We ran optB88-vdW on PtF4 in Fdd2 (remark: doubtful: it relaxed to a cell whose proportions differ from the given one's by over 8%) and found that its volume of the conventional unit cell (Z = 8) is 503.4 Å³.
When O3U in P2/m is calculated with DFT-r2SCAN, the unit cell volume (Z = 3) is 225.8 Å³.
We ran DFT-PBEsol on Cu2GaIn3 in P-4m2 and found that its cell volume V is 116.1 Å³ and its number of formula units Z is 1.
When Na2CdSe2 in I-42d is calculated with r²SCAN+rVV10, the volume of the conventional unit cell is 509.6 Å³, the number of formula units Z is 4 and the volume per atom is 25.48 Å³.
When CsInS2 in R-3m is calculated with vdW-DF2, the cell volume V (hexagonal axes) is 363.5 Å³, the number of atoms in the cell is 12 and the volume per atom is 30.29 Å³.
We ran DFT-PBEsol on FeNbRu2 in P4/mmm and found that its volume of the unit cell (Z = 1) is 56.67 Å³ and its volume per atom is 14.17 Å³.
We ran PET-OMat-S (machine-learned potential) on C6Si5Zr in P3m1 and found that its cell volume is 137.4 Å³, its number of formula units Z is 1 and its volume per atom is 11.45 Å³.
We ran DFT-PBEsol on Li2O6SiW in R3 and found that its unit cell volume (hexagonal axes, 30 atoms) is 291.1 Å³ and its volume per atom is 9.705 Å³.
When Nd2O5Sr2 in R-3m is calculated with DFT-r2SCAN, the conventional cell volume (hexagonal axes) is 443.1 Å³ and the number of atoms in the cell is 27.
When Gd2In in P63/mmc is calculated with DFT-PBEsol, the conventional cell volume is 165.6 Å³ and the number of atoms in the cell is 6.
We ran DFT-PBEsol on Al2PSb in R3m and found that its unit cell volume (hexagonal axes) is 294.5 Å³ and its number of formula units Z is 3.
We ran RPBE on spinel CdGa2O4 and found that its unit-cell volume is 684.4 Å³ and its number of formula units Z is 8.
When SnTe4Zn2 in I-4 is calculated with SevenNet-l3i5+D3(BJ) (machine-learned potential), the volume of the conventional unit cell (14 atoms) is 432.2 Å³.
We ran HSE03 on ordered In0.8Al0.2P in Imm2 and found that its unit cell volume is 492.3 Å³ and its number of atoms in the cell is 20.
When Li2PdSb in F-43m is calculated with rev-vdW-DF2, the unit cell volume (16 atoms) is 262.7 Å³.
When MgPd2Bi in Fm-3m is calculated with DFT-r2SCAN, the unit cell volume is 293.1 Å³ and the number of formula units Z is 4.
When AsBiIn2 in P-4m2 is calculated with DFT-PBEsol, the volume of the conventional unit cell (4 atoms) is 131.5 Å³.
We ran PET-OMat-S (machine-learned potential) on GeSb2Se2Te2 in I-4m2 and found that its volume of the conventional unit cell (14 atoms) is 418.0 Å³ and its volume per atom is 29.86 Å³.
We ran PBE+D3 on AlLi5Te4 in P21/m and found that its volume of the unit cell (Z = 2) is 458.6 Å³.
We ran DFT-r2SCAN on MoTaTi in C2/m and found that its conventional cell volume (12 atoms) is 200.4 Å³.
When Hf2N3Ti in P63/mmc is calculated with DFT-r2SCAN, the unit cell volume (Z = 2) is 132.0 Å³.
We ran PET-OMat-S (machine-learned potential) on CMo3 in Pnma and found that its conventional cell volume is 205.6 Å³, its number of atoms in the cell is 16 and its volume per atom is 12.85 Å³.
When GaNbZr in P63/mmc is calculated with r²SCAN+rVV10, the cell volume is 109.0 Å³ and the number of formula units Z is 2.
When NNb2Zr in P4/nmm is calculated with r²SCAN+SOC, the conventional cell volume (Z = 2) is 123.0 Å³.